Simulation summary

- ScSb5Se3Te6 (Cm): MACE-MPA-0+D3(BJ) (machine-learned potential) cell volume V (Z = 2) 888.1 Å³
- Co3Ni3Cu2 (Pmn21): MACE-MPA-0 (machine-learned potential) cell volume V 178.4 Å³, number of atoms in the cell 16, volume per atom 11.15 Å³
- YNi3 (R-3m): r2SCAN cell volume V (hexagonal axes, Z = 9) 508.3 Å³
- Li7Sr2Pt (R3m): r2SCAN cell volume V (hexagonal axes) 740.1 Å³, number of atoms in the cell 30
- YRu2P2 (I4/mmm): PBEsol cell volume V 153.8 Å³, number of formula units Z 2
- Mg4SSe2Te (R3m): HISS+SOC cell volume V (hexagonal axes) 645.5 Å³, number of atoms in the cell 24
- GaBr3 (P21/c): B3LYP (remark: it relaxed far from the starting structure) cell volume V 2122 Å³, number of atoms in the cell 16
- NiRhF6 (R-3): r2SCAN+rVV10 cell volume V (hexagonal axes, 24 atoms) 273.2 Å³
- TiSn2Se6 (R-3): vdW-DF2 cell volume V (hexagonal axes) 771.8 Å³, number of atoms in the cell 27
- wurtzite boron phosphide (P63mc): MACE-MPA-0 (machine-learned potential) cell volume V (Z = 2) 47.14 Å³
- KBaAs (P63/mmc): optPBE-vdW cell volume V 203.5 Å³, number of formula units Z 2
- Ag2LaZn3 (P6/mmm): PBEsol cell volume V (6 atoms) 111.8 Å³
- IrWO5 (P21/c): r2SCAN+rVV10 cell volume V (28 atoms) 310.0 Å³
- ordered Hf0.5Zr0.25Ti0.25N (C2/m): r2SCAN cell volume V 179.8 Å³, number of atoms in the cell 16
- lead titanium oxide (P4mm): LDA cell volume V 60.21 Å³, number of atoms in the cell 5
- α-ThSi2-type lanthanum disilicide: PBE cell volume V (Z = 4) 260.9 Å³
- K3SH (Pm-3m): PBEsol cell volume V (Z = 1) 124.8 Å³
- ScB4N5 (I-4m2): GFN1-xTB (tight binding) cell volume V (Z = 2) 136.0 Å³
- Rh8Cu (I4/mmm): PBEsol cell volume V (Z = 2) 242.6 Å³
- Sc4MgAg (P4/mmm): r2SCAN cell volume V (6 atoms) 138.0 Å³
- In2Ga3As4Sb (R3m): PBEsol cell volume V (hexagonal axes) 782.1 Å³, number of formula units Z 3
- GaV3O6 (Ia-3): r2SCAN+U cell volume V 824.0 Å³, number of atoms in the cell 80
- Al4Se3S (P3m1): PBE+D3(BJ) cell volume V 189.6 Å³, number of formula units Z 1
- SrCa4CdTe6 (C2/m): PBEsol cell volume V 753.5 Å³, number of formula units Z 2
- La3Pd4Sb4 (Immm): r2SCAN cell volume V 542.5 Å³, number of atoms in the cell 22
- Ca2Pd2In (C2/c): r2SCAN cell volume V 459.6 Å³, number of atoms in the cell 20
- rubidium tantalate (Pm-3m): r2SCAN cell volume V 65.86 Å³, number of formula units Z 1
- Ba4W3S7 (Fm-3m): r2SCANh cell volume V (Z = 8) 2944 Å³
- CrV2Te4 (C2/m): MACE-MPA-0 (machine-learned potential) cell volume V 334.1 Å³, number of formula units Z 2
- Sc6AlN7 (Immm): HSE06 cell volume V 305.3 Å³, number of atoms in the cell 28, volume per atom 10.90 Å³
- Zr2Al (I4/mcm): r2SCAN cell volume V (Z = 4) 252.2 Å³
- Pb3HgSTe3 (R3m): LDA cell volume V (hexagonal axes) 688.3 Å³, number of formula units Z 3